Computed values

r²SCAN+rVV10 predicts that Ba<sub>2</sub>AgZrSe<sub>5</sub> [Cmc2<sub>1</sub>] has a silver 4d occupation number per atom of 9.7, a centroid of the occupied Ag 4d PDOS (E<sub>F</sub> = 0) of -3.90 eV, a barium 5p occupation number per atom of 6.0, a centroid of the occupied Ba 5p PDOS (E<sub>F</sub> = 0) of -12.46 eV, a zirconium 4d occupation number per atom of 2.6 and a selenium 4p occupation number per atom of 4.9.